Simulation summary

Within HSE06 hybrid DFT, GaInAl₂ (space group P4/mmm) is found to have a unit cell volume of 77.60 Å³, a number of formula units Z of 1 and a volume per atom of 19.40 Å³.
Within SevenNet-0 (machine-learned potential), PbGe11 (space group C222) is found to have a unit cell volume (Z = 2) of 615.2 Å³ and a volume per atom of 25.63 Å³.
CsNi20Sn4Te8 (space group Cmmm) was studied in r2SCAN+rVV10, where its unit cell volume (Z = 2) equals 1362 Å³.
Cu2Sb-type dimanganese antimonide was studied in SevenNet-0 (machine-learned potential) (remark: not the ground state), where its unit cell volume equals 99.91 Å³, its number of formula units Z equals 2 and its volume per atom equals 16.65 Å³.
Within r2SCAN+rVV10, PdTe₄ (space group P4/mmm) is found to have a unit cell volume of 141.9 Å³, a number of atoms in the cell of 5 and a volume per atom of 28.39 Å³.
AuNi₄Se₈ (space group F4̄3m) was studied in r2SCAN meta-GGA, where its unit cell volume equals 1046 Å³, its number of formula units Z equals 4 and its volume per atom equals 20.11 Å³.
Within DFT (PBEsol), rocksalt indium(III) nitride (space group Fm3̄m) is found to have a unit cell volume of 100.8 Å³ and a number of atoms in the cell of 8.
Within DFT (PBEsol), Ag₂SrTe₂ (space group C2/c) is found to have a unit cell volume of 599.2 Å³ and a number of atoms in the cell of 20.
Within DFT-LDA, K₃SbTe₄ (space group I4̄3m) is found to have a unit cell volume (16 atoms) of 547.3 Å³.
Within MACE-MPA-0 (machine-learned potential), SnSi₂ (space group C2/m) is found to have a unit cell volume of 298.5 Å³ and a number of formula units Z of 4.
AlInMgS₄ (space group I4̄) was studied in DFT (PBEsol), where its unit cell volume (14 atoms) equals 329.3 Å³.
Within revPBE, PdNi₃Fe₄B₈ (space group Cm) is found to have a unit cell volume of 267.0 Å³ and a number of formula units Z of 2.